Computed values

compound, space group, functional, result
Zr2Pd2Au, Cmcm, r2SCAN meta-GGA, occupation n_4d per Zr atom 3.0; E_F-referenced center of mass of the occupied Zr 4d partial DOS -2.58 eV; occupation n_4d per Pd atom 9.2; E_F-referenced center of mass of the occupied Pd 4d partial DOS -3.57 eV; occupation n_5d per Au atom 9.5; E_F-referenced center of mass of the occupied Au 5d partial DOS -5.26 eV
Ni3Al2B2, Cmmm, r2SCAN meta-GGA, occupation n_3d per Ni atom 8.8; E_F-referenced center of mass of the occupied Ni 3d partial DOS -2.79 eV; occupation n_3p per Al atom 2.3; E_F-referenced center of mass of the occupied Al 3p partial DOS -4.84 eV; occupation n_2p per B atom 2.7; E_F-referenced center of mass of the occupied B 2p partial DOS -6.10 eV
Fe3ScSi2, No. 191, r2SCAN meta-GGA, occupation n_3d per Sc atom 1.9; E_F-referenced center of mass of the occupied Sc 3d partial DOS -2.05 eV; occupation n_3d per Fe atom 6.9; E_F-referenced center of mass of the occupied Fe 3d partial DOS -2.62 eV; occupation n_3p per Si atom 3.1; E_F-referenced center of mass of the occupied Si 3p partial DOS -4.18 eV
GaZnZr6, No. 123, r2SCAN meta-GGA, occupation n_4p per Ga atom 2.5; E_F-referenced center of mass of the occupied Ga 4p partial DOS -2.26 eV
Zn3IrCa3, No. 12, r2SCAN meta-GGA, occupation n_5d per Ir atom 8.8; E_F-referenced center of mass of the occupied Ir 5d partial DOS -2.15 eV; occupation n_3d per Zn atom 10; E_F-referenced center of mass of the occupied Zn 3d partial DOS -7.29 eV
C4H14GaN, No. 62, r2SCAN+rVV10, occupation n_2p per N atom 4.0; centroid of the occupied N 2p PDOS (E_VBM = 0) -4.85 eV; occupation n_1s per H atom 0.8; centroid of the occupied H 1s PDOS (E_VBM = 0) -3.58 eV; occupation n_4s per Ga atom 0.9; centroid of the occupied Ga 4s PDOS (E_VBM = 0) -4.90 eV
TiCuLa2S5, No. 36, r2SCAN meta-GGA, occupation n_5d per La atom 1.8; occupation n_4f per La atom 0.2; centroid of the occupied La 4f PDOS (E_VBM = 0) -2.55 eV; occupation n_3d per Cu atom 9.6; centroid of the occupied Cu 3d PDOS (E_VBM = 0) -2.51 eV; occupation n_3d per Ti atom 2.7
MgCoGa2, P21/c, r2SCAN meta-GGA, occupation n_3d per Co atom 8.1; E_F-referenced center of mass of the occupied Co 3d partial DOS -1.61 eV; occupation n_4s per Ga atom 1.2; E_F-referenced center of mass of the occupied Ga 4s partial DOS -6.82 eV; occupation n_4p per Ga atom 2.5; E_F-referenced center of mass of the occupied Ga 4p partial DOS -3.74 eV